[r²SCAN] CaRuGe (space group P4/nmm): interband ε2 at 3 eV = 11, interband ε2 at 5 eV = 8.9
[HSE06+SOC] alpha-Ti3AlC2, negative charge carriers (e⁻): thermoelectric power at 600 K and a carrier density of 1e+18 cm⁻³ = 10 uV/K, thermoelectric power at 600 K and a carrier density of 1e+19 cm⁻³ = 10 uV/K, thermoelectric power at 600 K and a carrier density of 1e+20 cm⁻³ = 10 uV/K